Simulation summary

Compound  Symmetry  Theory  Result  experiment
Dy-Pd-Pb compound Dy2Pd2Pb  #127  GGA-PBE  ρ 10.88 g cm⁻³; energy relative to competing phases -40 meV/atom; density of states at the Fermi energy 0.57 per eV per atom  -
sodium iridium oxide NaIrO3  #74  r²SCAN  ρ 8.04 g cm⁻³; cohesive energy (E_coh) 4.46 eV/atom; density of states at the Fermi energy 0.391 per eV per atom  -
actinium nickel cobalt oxide Ac2NiCoO6  #87  r2SCAN+U  ρ 9.07 g cm⁻³  -
CdI2-type silicon disulfide  -  rev-vdW-DF2  ρ 2.80 g cm⁻³; energy relative to competing phases 59 meV/atom  SiS2 (Ibam): density = 2020 kg/m³ (298 K)
iron(II) molybdate  #13  r2SCAN+U  ρ 5.36 g cm⁻³; energy relative to competing phases 5 meV/atom  FeMoO4 (β (MnMoO4 type, monoclinic), C2/m): density = 4.368 g/cm³ (X-ray density)
niobium beryllium hydride NbBeH7  #139  r²SCAN  ρ 2.05 g cm⁻³; energy relative to competing phases 152 meV/atom; cohesive energy (E_coh) 2.92 eV/atom  -
rubidium tantalum telluride RbTaTe3  #194  r2SCAN+rVV10  ρ 6.32 g cm⁻³; energy relative to competing phases -5 meV/atom; cohesive energy (E_coh) 4.02 eV/atom; density of states at the Fermi energy 0.39 per eV per atom  -
sodium platinum oxide Na2PtO3  #12  r²SCAN  ρ 7.16 g cm⁻³; energy relative to competing phases 6 meV/atom; cohesive energy (E_coh) 4.06 eV/atom  -